Calculated properties

At the r2SCAN level, ScPt2In in Fm-3m shows a ħω_p (intraband, unscreened) of 6.45 eV, an energy of the lowest-lying plasmon of 12.52 eV, a localized surface plasmon resonance quality factor −ε1/ε2 at 633 nm of 1.7, an opaque-surface solar absorptance α_sol of 32 %, a fraction of daylight transmitted by a 10-nm-thick film of 58 % and an interband ε2 averaged over 800–2500 nm of 38.
When TaO2 (tetragonal, P42/mnm) is measured, the density is 10 g/cm³ (298 K). According to r2SCAN, TaO2 in P2_1/c has an energy above hull (E_hull) of 40 meV atom⁻¹, a cohesive energy of 7.40 eV/atom, a ρ_calc of 10.11 g/cc and a formation energy with SOC of -2.846 eV/atom.
At the r2SCAN level, La2NbIr4Ge3 in P-4m2 shows a 5d-projected electron count per La site in the occupied bands of 2.2, a centre of gravity of the occupied La 5d states with respect to the Fermi energy of -2.70 eV, a 4f-projected electron count per La site in the occupied bands of 0.2, a centre of gravity of the occupied La 4f states with respect to the Fermi energy of -2.05 eV, a 4d-projected electron count per Nb site in the occupied bands of 4.2 and a centre of gravity of the occupied Nb 4d states with respect to the Fermi energy of -2.81 eV.
At the r2SCAN+U level, Na5MnO4 in Pmn2_1 (300 K) shows a frequency at which the normalised accumulated lattice thermal conductivity for 100 nm crystallites reaches 50% of 57 cm-1 and a frequency at which the normalised accumulated lattice thermal conductivity for 100 nm crystallites reaches 90% of 224 cm-1.
At the r2SCAN + SOC level, InAlVF6 in P312 shows an orbital magnetic moment of vanadium with spins along c of -0.028 μB and an orbital magnetic moment of vanadium with spins along [1 −1 0] of -0.026 μB.
At the r2SCAN+rVV10 shifted to the HSE06 gap level, Bi2Sn2Te5 in P-3m1 shows an ordinary refractive index at 589 nm of 4.69 and an index of refraction along c at a wavelength of 589 nm of 5.21.
According to r2SCAN, SrNiIrCu in R3m has an orbital-resolved DOS at EF for Sr 4d (eV⁻¹ per Sr atom) of 0.081, an orbital-resolved DOS at EF for Ni 3d (eV⁻¹ per Ni atom) of 0.52, an orbital-resolved DOS at EF for Ir 5d (eV⁻¹ per Ir atom) of 0.70 and an orbital-resolved DOS at EF for Cu 3d (eV⁻¹ per Cu atom) of 0.20.
According to r2SCAN+rVV10, melt-quenched amorphous Hf0.85Ta0.09Si0.06Ox (remark: a learned potential made the glass) has a harmonic phonon specific heat at 500 K of 0.331 J g⁻¹ K⁻¹ and a harmonic phonon specific heat at 600 K of 0.343 J g⁻¹ K⁻¹.
At the r2SCAN level, the (100) surface of CaFeO3 in Pnma shows a specific surface energy of 1.0 J/m^2.
At the HSE06 + SOC level, Pt5TlAs in P4/mmm shows an intrinsic thermopower at 300 K with a scattering rate proportional to the density of states of 16 μV K⁻¹, an intrinsic thermopower at 600 K with a scattering rate proportional to the density of states of 17 μV K⁻¹ and an intrinsic thermopower at 900 K with a scattering rate proportional to the density of states of 15 μV K⁻¹.
At the r2SCAN level, MnSnAl in P4_2/mmc (remark: doubtful) shows a frequency of the lowest Γ-point optical mode (negative values denote imaginary frequencies) of 29.63 cm-1.
According to r2SCAN, RuPt in P4/nmm has an average volume per atom of 14 Å³/atom.
At the r2SCAN+rVV10 level, a film of hexagonal SrPd5(0001) on fluorite-type DyH2(111) shows a work of separation of 3.02 J/m^2, a closest atomic contact across the interface of 1.76 angstrom and a contact potential difference Φ(SrPd5) − Φ(DyH2) of 2.10 eV.
At the OFR2 level, Nb8Au in I4/mmm (-2% biaxial strain in the (001) plane) shows a density of states within about 0.2 eV of the Fermi energy of 0.898 states/eV per atom.
At the r2SCAN level, TiV2Mo3B4 in Amm2 shows an orbital-resolved DOS at EF for Ti 3d (eV⁻¹ per Ti atom) of 0.35, an orbital-resolved DOS at EF for V 3d (eV⁻¹ per V atom) of 0.65, an orbital-resolved DOS at EF for Mo 4d (eV⁻¹ per Mo atom) of 0.29 and an orbital-resolved DOS at EF for B 2p (eV⁻¹ per B atom) of 0.063.
According to r2SCAN with HSE06 band edges, a Zn dopant on a Cu site in Cu2MgSiTeSe3 in Cm (at the chemical potential limit most favorable to the defect) (remark: further charges may be stable) has a formation energy (charge +1, Fermi level at VBM) of -0.10 eV and a formation energy (charge -1, Fermi level at VBM) of 3.74 eV.
According to r2SCAN, CsMnIO6 in P312 has a paramagnetic Curie–Weiss temperature of -21 K.
At the LDA level, HfPtNiZn in F-43m (-1% (111) biaxial strain) shows an average volume per atom of 14 Å³/atom.
At the PBEsol level, InAl3N2As2 in P3m1 shows a formation energy of -0.4 eV/atom.
At the r2SCAN+rVV10 level, SnSb3Te6 in Cm shows an incompressibility of 32 GPa.
At the r2SCAN level, La2AgAl2 in C2/m shows a N(EF) of 0.56 per eV per atom.
According to r2SCAN, Mg2TaNbN4 in P2/m has a Ta-site Vzz of -8.04 ×10²¹ V/m², an electric field gradient asymmetry η at the tantalum nucleus of 0.03, a Ta NQCC (absolute value) of 616 MHz, a maximum tantalum nuclear quadrupole resonance (NQR) frequency of 132 MHz, a Nb-site Vzz of -3.12 ×10²¹ V/m² and an electric field gradient asymmetry η at the niobium nucleus of 0.04.
At the r2SCAN level, CaFe3Ge2 in P6_3/mmc shows a width of the hyperbolic frequency range of 0.00 eV and an interband ε2 averaged over 800–2500 nm of 27.
At the HSE06 level, the (0 0 1) face of Ba3NF3 in P2_1/m (outermost layer Ba, subsurface F, from the bulk band edges) shows a valence band maximum below the vacuum level of 3.0 eV.